DFT results

orthorhombic Y3NiSn7 (Amm2, #38)
functional: r2SCAN
reflectance at a wavelength of 450 nm: 60 %
reflectance at a wavelength of 550 nm: 60 %
reflectance at a wavelength of 633 nm: 62 %
reflectance at a wavelength of 650 nm: 62 %

orthorhombic MgCrTiS4 (Imma, #74)
functional: r2SCAN
partial DOS of Cr 3d states at E_F per eV and Cr atom: 0.080
partial DOS of Ti 3d states at E_F per eV and Ti atom: 1.00
partial DOS of S 3p states at E_F per eV and S atom: 0.035

trigonal YScCu2O4 (P-3m1, #164)
functional: r2SCAN
remark: doubtful: two programs disagree under PBEsol
harmonic average of the effective mass of holes over crystal directions: 4.672 m_0

hexagonal LiBaAs (P-6m2, #187)
functional: r2SCAN
n_o: 2.706
n_c: 3.104

monoclinic In2VF6 (P2_1/c, #14)
functional: r2SCAN+U
5s-projected electron count per In site in the occupied bands: 1.2
In 5s-band center vs. VBM (occupied states): -3.68 eV
5p-projected electron count per In site in the occupied bands: 0.7
In 5p-band center vs. VBM (occupied states): -4.75 eV
3d-projected electron count per V site in the occupied bands: 2.9
V 3d-band center vs. VBM (occupied states): -3.50 eV

orthorhombic ScPtSi (Pnma, #62)
functional: r2SCAN
vibrational free energy at 50 K: 37 meV per atom
vibrational free energy at 100 K: 34 meV per atom
vibrational free energy at 200 K: 18 meV per atom
vibrational free energy at 298 K: -9 meV per atom
vibrational free energy at 600 K: -132 meV per atom
vibrational free energy at 1000 K: -354 meV per atom

rhombohedral KRhF6 (R-3, #148)
functional: SevenNet-l3i5 (machine-learned potential)
lowest zone-center optical phonon frequency (negative if imaginary): 53.74 1/cm

monoclinic Ca3Ni2Si4O14 (C2/c, #15)
functional: r2SCAN+U
C44: 23.8 GPa
C55: 65.9 GPa
C66: 45.6 GPa
C15: 6.6 GPa
C25: 15.6 GPa
C35: 2.7 GPa